Simulation summary

| Compound | Space group | System | Functional | Result |
|---|---|---|---|---|
| NbVW | Imma | - | r2SCAN | Nb 4d orbital occupancy per atom 4.1; occupied Nb 4d band centre relative to EF -2.02 eV; V 3d orbital occupancy per atom 3.9; occupied V 3d band centre relative to EF -1.73 eV; W 5d orbital occupancy per atom 5.0; occupied W 5d band centre relative to EF -2.52 eV |
| Al5P4As | Imm2 | at 4 GPa | DD-r2SCANH | theoretical direct gap Eg,dir 2.260 eV |
| monoclinic CrTiSe4 | P2/m | - | r2SCAN + spin-orbit coupling | spin magnetisation 0.21 T |
| CaMgIn | P4/nmm | at 3 GPa | r2SCAN | min. optical phonon freq. at Γ (imag. as negative) 77.82 cm⁻¹ |
| BaPdGe2 | Cmcm | - | r2SCAN | width of the hyperbolic frequency range 0.00 eV; mean imaginary part of the interband dielectric function from 800 to 2500 nm 23 |
| tetragonal Sr2Pt4GaAl3 | P-4m2 | - | r2SCAN | imaginary part of the dielectric constant due to interband transitions at 0.5 eV 89; imaginary part of the dielectric constant due to interband transitions at 0.75 eV 59; imaginary part of the dielectric constant due to interband transitions at 1 eV 31; imaginary part of the dielectric constant due to interband transitions at 1.25 eV 25; imaginary part of the dielectric constant due to interband transitions at 1.5 eV 19; imaginary part of the dielectric constant due to interband transitions at 2 eV 14 |
| trigonal NiTiTeO6 | P-31c | - | r2SCAN+U | Curie–Weiss temperature -18 K |
| monoclinic potassium terephthalate | P21/c | - | r2SCAN+rVV10 | K-projected mean phonon frequency 136 cm⁻¹; H-projected mean phonon frequency 1652 cm⁻¹; C-projected mean phonon frequency 887 cm⁻¹; O-projected mean phonon frequency 477 cm⁻¹ |
| ZnInAsS | R3m | - | r2SCAN | net magnetization 0.00 Bohr magnetons per atom |
| Ag2Cr2PS6 | C2/m | - | r2SCAN | energy separation to the next valence band of the same spin 0.56 eV |
| (010) monoclinic HgZn3SSe3 surface | Cm | t_film = 4.0 Å | EV93 | theoretical energy gap 2.20 eV |
| triclinic Ag2Zn2GeSiTe6 | P1 | - | r2SCAN | theoretical minimum direct band gap 1.17 eV |